DFT results

Within r2SCAN meta-GGA, AgCuAlF6 (space group P-31c, trigonal) is found to have a magnetic moment of 0.00 μB/formula unit. Cu29Se16 (space group Pm, monoclinic) was studied in r2SCAN meta-GGA, where its magnetic moment equals 0.00 μB per formula unit. CoSnF7 (space group R-3) was studied in r2SCAN+U+rVV10, where its total spin moment equals 0.00 μB/formula unit. Within optB88-vdW, Au3CoIn2 (space group P3m1) (remark: another spin order may be lower) is found to have a net moment per formula unit of 1.3 μB. Hf2Te (space group P63/mmc, hexagonal) was studied in r2SCAN meta-GGA, where its total magnetic moment equals 0.00 μB per formula unit. Within r2SCAN meta-GGA, Sc3WRu4 (space group Im-3m, cubic) is found to have a magnetic moment per formula unit of 0.00 μB. Sr2CdS2F2 (space group P42/nmc, tetragonal) was studied in r2SCAN meta-GGA, where its magnetic moment per formula unit equals 0.00 μB. BaCrO3 (space group P4/mbm) was studied in r2SCAN meta-GGA, where its magnetic moment per formula unit equals 0.00 μB. Li5TaO5 (space group C2/m) was studied in r2SCAN meta-GGA, where its net magnetic moment equals 0.00 μB per formula unit. Bi5Ir2O12 (space group C2/m, monoclinic) was studied in r2SCAN+rVV10, where its total spin moment per formula unit equals 0.00 μB. ScRuAs (space group Pnma, orthorhombic) was studied in DFT (PBE), where its total spin moment equals 0.00 μB per formula unit. PrCd2 (space group P6/mmm, hexagonal) was studied in r2SCAN meta-GGA (remark: 4f moments left out), where its magnetic moment equals 0.00 μB/formula unit. Bi6Fe2Ti3O18 (space group Cm, monoclinic) was studied in r2SCAN meta-GGA, where its net magnetic moment equals 0.00 μB per formula unit. Within DFT (PBE), lead selenide (space group I41/a, tetragonal) is found to have a net magnetic moment of 0.00 μB per formula unit. Within r2SCAN+rVV10, MgAl2TeSe3 (space group P2/m, monoclinic) is found to have a total spin moment of 0.00 μB per formula unit. Within r2SCAN meta-GGA, BaPt2Al (space group Pnma, orthorhombic) is found to have a total magnetic moment of 0.00 μB per formula unit. CsNp(SO4)2 (space group P21/c, monoclinic) was studied in r2SCAN+U, where its total spin moment equals 4.00 μB/formula unit. NiPt5 (space group Cmmm) was studied in r2SCAN meta-GGA, where its magnetic moment per formula unit equals 2.16 μB. Within r2SCAN+rVV10, CsCl-type LaMg is found to have a magnetic moment of 0.00 μB per formula unit. Within DFT (PBE), MnCo (space group P4/mmm, tetragonal) is found to have a total magnetic moment of 0.00 μB per formula unit. Within r2SCAN meta-GGA, YPaZr2O8 (space group I-4, tetragonal) is found to have a total magnetic moment per formula unit of 0.00 μB. RbHf2TiN4 (space group R3m, rhombohedral) was studied in r2SCAN meta-GGA, where its total spin moment equals 0.00 μB/formula unit. InSbTe2 (space group R-3m, rhombohedral) was studied in r2SCAN+rVV10, where its total spin moment equals 0.00 μB/formula unit. Within N12, VCo3Ni2 (space group C2/m) (remark: another spin order may be lower) is found to have a net moment of 2.46 μB/formula unit.